DFT results

ThZrTiO6 [Cm] | DFT (r2SCAN) | unit cell volume (Z = 2): 248.8 Å³
PdNi3 [I4/mmm] | DFT (PBEsol) | unit cell volume: 184.6 Å³ | number of atoms in the cell: 16
ordered Sr0.5Ca0.5S0.5Se0.5 [R3m] | DFT (PBEsol) | unit cell volume (hexagonal axes, 12 atoms): 310.8 Å³
NiCrF6 [R-3] | r2SCAN+U+rVV10 | unit cell volume (hexagonal axes, Z = 3): 270.0 Å³
GeSb2Se4 [I-4m2] | DFT (PBE) | unit cell volume (14 atoms): 372.2 Å³ | volume per atom: 26.59 Å³
Sc5Fe4Pd [P4/mmm] | MACE-MPA-0 (machine-learned potential) (remark: doubtful: it relaxed to a cell whose proportions differ from the given one's by over 8%) | unit cell volume (Z = 1): 160.2 Å³
In2Se5 [Cc] | r2SCAN+D3(BJ) | unit cell volume (28 atoms): 778.5 Å³
Ni2AlSb [Pmn21] | DFT (PBE) | unit cell volume: 119.7 Å³ | number of formula units Z: 2 | volume per atom: 14.96 Å³
CdPbS2 [Pmmn] | PET-MAD-S 1.6 (machine-learned potential) | unit cell volume: 187.4 Å³ | number of formula units Z: 2
γ′-tetranickel nitride | mBEEF | unit cell volume (Z = 1): 50.91 Å³
NaCl-type cobalt mononitride | MACE-MPA-0 (machine-learned potential) | unit cell volume (Z = 4): 65.80 Å³
Ag3PbSI3 [R3m] | DFT (r2SCAN) | unit cell volume (hexagonal axes): 764.9 Å³ | number of formula units Z: 3 | volume per atom: 31.87 Å³
ZrTaSi [Imma] | DFT (LDA) | unit cell volume: 206.0 Å³ | number of formula units Z: 4 | volume per atom: 17.17 Å³
HgCdSeTe [Pm] | DFT (PBEsol) | unit cell volume: 251.7 Å³ | number of formula units Z: 2
Sr12MgCo5Si12O42 [P1] | r2SCAN+U | unit cell volume: 999.4 Å³ | number of atoms in the cell: 72 | volume per atom: 13.88 Å³
Y2VCo2 [Immm] | DFT (r2SCAN) | unit cell volume: 181.8 Å³ | number of formula units Z: 2
InRhV2O8 [Pmma] | DFT (r2SCAN) | unit cell volume (24 atoms): 305.8 Å³ | volume per atom: 12.74 Å³
Lu2Sc3Ge3 [P63/mcm] | DFT (PBEsol) | unit cell volume (Z = 2): 333.0 Å³
ordered Ta1.5Nb0.5Mn [P4/mmm] | DFT (r2SCAN) | unit cell volume: 92.84 Å³ | number of atoms in the cell: 6
Sr3Sn2GeF18 [R32] | DFT (PBEsol) | unit cell volume (hexagonal axes, Z = 3): 1183 Å³
In3GaAl8P12 [P1] | DFT (r2SCAN) | unit cell volume: 519.4 Å³ | number of formula units Z: 1 | volume per atom: 21.64 Å³
Ba2HfTe4 [I4/mmm] | PET-OMat-S (machine-learned potential) | unit cell volume: 545.2 Å³ | number of formula units Z: 2 | volume per atom: 38.94 Å³
BaCuF4 [Cmc21] | DFT (PBE) | unit cell volume: 365.4 Å³ | number of atoms in the cell: 24
Th3O2N2F2 [P-3m1] | vdW-DF3-opt2 | unit cell volume (9 atoms): 140.4 Å³